DFT-r2SCAN gives a vacancy of F next to interstitial H in CaF2 in Fm-3m (remark: the atom fills the vacancy; at or just beyond a band edge in HSE06) a trap level E$_t$ − E$_v$ (0/-2) of 8.34 eV. r²SCAN+rVV10 with HSE06 band edges predicts that RuAl(110) bonded to bixbyite-type In$_2$O$_3$(110) (remark: the interface didn't stay intact) has a Schottky barrier height for electrons of -0.43 eV. r²SCAN shifted to the HSE06 gap+SOC gives K$_2$PtC$_2$ in P$\bar{3}$m1 a computed absorption edge offset above E$_g$ of 0.04 eV and an ideal solar cell efficiency for a 0.5 μm thick absorber with direct absorption only of 32.3 %. DFT-r2SCAN predicts that a neutral Y vacancy in pyrochlore Y2Ti2O7 in Fd-3m (Y-rich) has a formation enthalpy of 12.70 eV. DFT-r2SCAN gives La$_3$IrSi$_2$ in Pnma (remark: metallic, and in good metals electrons carry most of the heat) a bulk/shear modulus ratio of 2.24, a compressional wave velocity of 3.74 km s⁻¹, a shear sound velocity of 1.98 km s⁻¹, a mean sound velocity v$_m$ of 2.21 km s⁻¹, a θ$_D$ of 222 K and a minimum lattice thermal conductivity of 0.49 W/mK. DFT-r2SCAN predicts that β-LiAsSe$_2$ has an optical permittivity ε$_{opt}$ of 9.40, an ionic dielectric constant ε$_{ion}$ of 5.92, a n of 3.07, a birefringence Δn of 0.656, a reflectivity below the band gap of 0.258 and an α$_e$ of 16.0 Å³ per formula unit. DFT-r2SCAN gives ordered Hf$_{0.5}$Ti$_{0.5}$N in P4/mmm a ρ(300 K) of 24.0 uOhm cm. DFT-r2SCAN predicts that Ca$_2$Cu$_2$Au in C2/m has a reflectivity for light of wavelength 450 nm of 54 %, a reflectivity for light of wavelength 550 nm of 58 %, a reflectivity for light of wavelength 633 nm of 60 % and a reflectivity for light of wavelength 650 nm of 61 %. DFT-r2SCAN gives Rb$_2$Ti$_6$O$_{13}$ (rubidium hexatitanate) in C2/m an electron effective mass m$_n$* (density of states) of 6.3 m₀, an effective density of states in the conduction band at room temperature of 4e+20 cm^-3, a splitting between the lowest and second-lowest conduction bands of 0.01 eV, a valence-band hole effective mass of 6.7 m₀, a valence band DOS mass of 8.2 m₀ and a valence-band effective DOS at room temperature of 5.9e+20 cm^-3. r²SCAN+U+rVV10 predicts that Cs3Ti2Br9 in Cmc21 has a specific heat at constant volume at 298 K of 0.279 J g⁻¹ K⁻¹. DFT-r2SCAN gives SrPd$_2$In in Pmma a Re ε$_r$ at 633 nm wavelength of -8.1 and an Im(ε) at 633 nm of 15. r²SCAN with HSE06 band edges predicts that a Ba vacancy (V$_\text{Ba}$) in BaAu$_2$P$_4$ in Fddd (in the growth that favours it most) (remark: further charges may be stable) has a defect formation energy with E$_F$ halfway between the VBM and CBM of 1.07 eV.